formula, symmetry, theory, result
YCu5Te, P4/mmm, r2SCAN+SOC, unit cell volume 122.3 Å³; number of formula units Z 1; volume per atom 17.47 Å³
pyrite-type CdSe2, -, DFT-PBEsol, volume of the unit cell 289.6 Å³; number of formula units Z 4
As5Co5Ta4, "I-4, tetragonal", DFT-r2SCAN, cell volume 443.5 Å³; number of atoms in the cell 28
C2MgN2Pt, "I4/mmm, tetragonal", DFT-r2SCAN, conventional cell volume (Z = 2) 191.5 Å³; volume per atom 15.96 Å³
Ag2Au8Gd5In5, "I4/mmm, tetragonal", DFT-r2SCAN, unit cell volume (Z = 2) 856.4 Å³
Cu3VO5, C2/m, r2SCAN+U, unit cell volume (36 atoms) 446.4 Å³; volume per atom 12.40 Å³
AlB3Sb4, "C2/m, monoclinic", r2SCAN+D3(BJ), cell volume 640.0 Å³; number of atoms in the cell 32; volume per atom 20.00 Å³
CoCu2Al, P4/mmm, PET-OMAD-S (machine-learned potential), volume of the conventional unit cell (Z = 1) 45.53 Å³
KPrTe4, "P4/nbm, tetragonal", DFT-r2SCAN, volume of the unit cell 432.6 Å³; number of atoms in the cell 12
Cu2InAlSe4, I-4, PBE+D3, unit cell volume (16 atoms) 370.7 Å³
Cl6LuNa3, "R3, rhombohedral", DFT-HSE06, "unit cell volume (hexagonal axes, 30 atoms) 786.2 Å³"
MgSe4Zn3, "P3m1, trigonal", LDA+U, cell volume V 180.4 Å³; number of formula units Z 1; volume per atom 22.55 Å³
hexagonal tungsten(VI) oxide, "P6/mmm, hexagonal", PET-OMat-S (machine-learned potential), unit cell volume 187.8 Å³; number of atoms in the cell 12
arsenopyrite-type AsFeSe, -, DFT-r2SCAN, unit cell volume (Z = 4) 188.3 Å³; volume per atom 15.69 Å³
CaCu2O2, "I41/amd, tetragonal", MACE-MPA-0+D3(BJ) (machine-learned potential), volume of the conventional unit cell 259.4 Å³; number of formula units Z 4
AgBiSr, "P63mc, hexagonal", DFT-HSE06, conventional cell volume 182.2 Å³; number of atoms in the cell 6; volume per atom 30.36 Å³